First-principles data

compound	symmetry	case	method	result
YO(NO3)	Pcca	at 300 K	r²SCAN+rVV10	cubic anharmonic force as a percentage of the harmonic force at classical thermal displacements 13
MgZnPd6Cu4	P-3m1	(2,2) superlattice	SevenNet-l3i5 (machine-learned potential)	formation energy from the elements -0.35 eV/atom
Co2(SeO3)F2	Pnma	-	r²SCAN+U and HSE06	total (electronic + ionic) dielectric constant 7.0
BaCaGa4O8	Imm2	Ga on Ca's site	r²SCAN with HSE06 band edges	free-to-bound emission linewidth at 300 K (hole capture in charge state -1) 0.63 eV
Rb4IBr3	I4/mmm	-	r²SCAN+rVV10	CBM effective mass 0.38 m₀
Fm-3m copper(111)/P63/mmc cobalt(0001)	-	-	r²SCAN+rVV10	ideal work of separation 4.10 J/m^2; shortest nearest-neighbour distance across the interface 2.53 Å; junction contact potential -0.0524 eV
Sr6Ni2RuO12	C2/m	-	r²SCAN+U	G 67.5 GPa; Young modulus 171 GPa; Poisson's ratio 0.27; density ρ 5.60 g/cm3; bulk modulus B 121 GPa; universal anisotropy index (5G_V/GR + KV/KR − 6) 0.02
SrRh5P2	Immm	-	r2SCAN	G 63.7 GPa; Young modulus 170 GPa; Poisson's ratio 0.33; density ρ 8.74 g/cm3; bulk modulus B 164 GPa; universal anisotropy index (5G_V/GR + KV/KR − 6) 1.6
TiHfCN	I-4m2	-	MACE-MPA-0 (machine-learned potential)	atomic volume 11.0 Å3/atom
CaLa2Bi2	Pnma	-	r2SCAN	bulk modulus K 42 GPa
SnCo3Ge2	P6/mmm	-	r²SCAN+rVV10	near-Fermi-level density of states (DOS, window half-width ≈ 0.2 eV) 0.328 states/eV per atom
yttrium tribromide	R-3	-	r²SCAN+rVV10	average vibrational frequency of the yttrium atoms 149 1/cm; average vibrational frequency of the bromine atoms 103 1/cm
Mo3Cr3Ga2	Pmm2	-	r2SCAN	4d-projected local density of states at the Fermi level per eV per molybdenum atom 0.53; 3d-projected local density of states at the Fermi level per eV per chromium atom 0.56; 4s-projected local density of states at the Fermi level per eV per gallium atom 0.014; 4p-projected local density of states at the Fermi level per eV per gallium atom 0.12
CoNi5Cu4	P4/mmm	uniaxial [100] strain of -2.4%, laterally clamped	PBEsol	net magnetization 0.29 μB/atom
beta-barium tetraborate	-	electrons in the conduction band	HSE06+SOC	peak thermoelectric power factor per relaxation time at 300 K 9.6 ×10¹⁰ W/(m K² s); peak thermoelectric power factor per relaxation time at 600 K 19 ×10¹⁰ W/(m K² s); peak thermoelectric power factor per relaxation time at 900 K 25 ×10¹⁰ W/(m K² s)
Ba3AuIn	Fmmm	-	r2SCAN	DOS(EF) 0.72 per eV per atom
BiCuP2Se6	R-3	-	r²SCAN+rVV10	bulk modulus K 28 GPa
Mg5ZnN4	Pmmn	-	r²SCAN shifted to the HSE06 gap	refractive index at 589 nm for light polarized along a 2.41; real part of the refractive index for E ∥ b at 589 nm 2.43; nc(589 nm) 2.32
Hf3TaO	Pm-3m	+3% uniaxial strain along [110]	PBEsol	near-Fermi-level density of states (DOS, window half-width ≈ 0.2 eV) 0.568 states/eV per atom; elastic strain energy 9.802 meV atom⁻¹; σ (uniaxial, tension positive) 6.005 GPa
Co3Mn7O11	P21	temperature: 300	r²SCAN+U	r2SCAN+U BTE 4ph share of heat-carrying phonon scattering at T = 300 K 6.9 %; r2SCAN+U BTE phonon MFP at 50% thermal conductivity accumulation at 300 K 25.3 nm
Cs3SbSe4	Pnma	-	r²SCAN+rVV10	CBM effective mass 0.76 m₀
Ni2ZrTe3	P21/m	-	r²SCAN+rVV10	unsigned on-site spin magnetic moment (Ni, w/ SOC) 0.29 Bohr magnetons; total spin mag. moment incl. SO coupling 0.75 μB per formula unit
argyrodite Li6PO5Cl	-	-	SevenNet-0+D3(BJ) (machine-learned potential)	formation energy from the elements -2.30 eV/atom
BiOS	I4/mmm	-	QSGW	minimum direct band gap (QSGW) 2.26 eV